First-principles data

r2SCAN predicts that monoclinic Ag₂Ca₂Ge (space group C2/c) has an elastic constant (C46) of 7.5 GPa. r2SCAN+rVV10 gives Ag2HgGeTe2Se2 (space group C2) an elastic constant (C46) of 0.4 GPa. r2SCAN+U predicts that triclinic SnW₃P₆O₂₄ (space group P1) has an elastic constant (C44) of 63.5 GPa, an elastic constant (C55) of 59.4 GPa, an elastic constant (C66) of 47.1 GPa, an elastic constant (C14) of -18.8 GPa, an elastic constant (C15) of -9.3 GPa and an elastic constant (C16) of 0.5 GPa. r2SCAN+rVV10 predicts that C14H26Cu2N4O10 (space group P-1) has an elastic constant (C45) of -4.7 GPa, an elastic constant (C46) of -3.4 GPa and an elastic constant (C56) of -0.7 GPa. r2SCAN gives tetragonal Cu₂CaSiS₄ (space group I-42m) an elastic constant (C11) of 113 GPa, an elastic constant (C12) of 72.3 GPa, an elastic constant (C13) of 62.1 GPa, an elastic constant (C33) of 58.4 GPa, an elastic constant (C44) of 29.6 GPa and an elastic constant (C66) of 10.8 GPa. r2SCAN predicts that Nb4Zn (space group Fmmm) has an elastic constant (C11) of 239 GPa, an elastic constant (C12) of 148 GPa, an elastic constant (C13) of 115 GPa, an elastic constant (C22) of 249 GPa, an elastic constant (C23) of 102 GPa and an elastic constant (C33) of 245 GPa. r2SCAN+rVV10 predicts that monoclinic ordered CdSnAs₀.₅P₁.₅ (space group C2) has an elastic constant (C11) of 104 GPa, an elastic constant (C12) of 52.4 GPa, an elastic constant (C13) of 38.1 GPa, an elastic constant (C22) of 89.2 GPa, an elastic constant (C23) of 52.0 GPa and an elastic constant (C33) of 106 GPa. r2SCAN predicts that TmMo6Se8 (space group R-3) has an elastic constant (C11) of 111 GPa, an elastic constant (C12) of 49.5 GPa, an elastic constant (C13) of 59.9 GPa, an elastic constant (C33) of 213 GPa, an elastic constant (C44) of 47.6 GPa and an elastic constant (C14) of 14.7 GPa. r2SCAN+rVV10 predicts that ZnCN3H6I3 (space group P1) has an elastic constant (C11) of 26.5 GPa, an elastic constant (C12) of 7.9 GPa, an elastic constant (C13) of 8.1 GPa, an elastic constant (C22) of 19.5 GPa, an elastic constant (C23) of 13.3 GPa and an elastic constant (C33) of 17.8 GPa. r2SCAN gives cubic CuPtRhTi (space group F-43m) an elastic constant (C11) of 219 GPa, an elastic constant (C12) of 221 GPa and an elastic constant (C44) of 115 GPa. r2SCAN predicts that rhombohedral PtMgLa₂O₆ (space group R-3) has an elastic constant (C11) of 273 GPa, an elastic constant (C12) of 126 GPa, an elastic constant (C13) of 118 GPa, an elastic constant (C33) of 214 GPa, an elastic constant (C44) of 83.9 GPa and an elastic constant (C14) of -13.0 GPa. r2SCAN predicts that AgTi2(PO4)3 (space group R-3c) has an elastic constant (C11) of 232 GPa, an elastic constant (C12) of 105 GPa, an elastic constant (C13) of 99.0 GPa, an elastic constant (C33) of 192 GPa, an elastic constant (C44) of 56.1 GPa and an elastic constant (C14) of -11.0 GPa. r2SCAN predicts that orthorhombic ZnMgBaS₃ (space group Cmcm) has an elastic constant (C44) of 12.8 GPa, an elastic constant (C55) of 34.8 GPa and an elastic constant (C66) of 37.7 GPa. r2SCAN predicts that monoclinic Cu₃Ni₂Ti₂ (space group C2/m) has an elastic constant (C46) of 6.4 GPa. r2SCAN gives orthorhombic NbTi₄B₆ (space group Cmmm) an elastic constant (C44) of 213 GPa, an elastic constant (C55) of 257 GPa and an elastic constant (C66) of 216 GPa. r2SCAN predicts that tetragonal BiInPt₂Zr₂ (space group I-42d) has an elastic constant (C11) of 204 GPa, an elastic constant (C12) of 99.0 GPa, an elastic constant (C13) of 97.2 GPa, an elastic constant (C33) of 200 GPa, an elastic constant (C44) of 63.8 GPa and an elastic constant (C66) of 63.6 GPa.